First-principles data

Na2U2SnSe6 (C2/m, No. 12); r2SCAN+rVV10; magnetic polarization J: 0.15 T; electron spin polarisation at εF: 100 %
K2BaNpF8 (I-4m2, No. 119); r2SCAN+U; magnetic polarization J: 0.17 T
LaCeBr5 (P21/m, No. 11); r2SCAN+U; magnetic polarization J: 0.10 T
YNiRu2B (P4/mmm, No. 123); DFT-r2SCAN; magnetic polarization J: 0.081 T; electron spin polarisation at εF: 47 %
Tl3UCl7 (P1, No. 1); r2SCAN+U; magnetic polarization J: 0.066 T
Ca3YPu2N6 (C2/m, No. 12); DFT-r2SCAN; magnetic polarization J: 0.46 T; electron spin polarisation at εF: 100 %
Rb3PuCl6 (P21/c, No. 14); r2SCAN+rVV10; magnetic polarization J: 0.17 T
Cs3LiCr2Br9 (P-3m1, No. 164); r2SCAN+U+rVV10; magnetic polarization J: 0.18 T
Sc4CoCu2Ga (R-3m); DFT-r2SCAN; magnetic polarization J: 0.006 T; electron spin polarisation at εF: -16 %
RbPu2F8 (C2/m, No. 12); r2SCAN+U; magnetic polarization J: 0.61 T; electron spin polarisation at εF: 100 %
CuFe2(P2O7)2 (P21/c, No. 14); r2SCAN+U; magnetic polarization J: 0.39 T
La5CoGe2 (Pbam, No. 55); DFT-r2SCAN; magnetic polarization J: 0.002 T; electron spin polarisation at εF: -13 %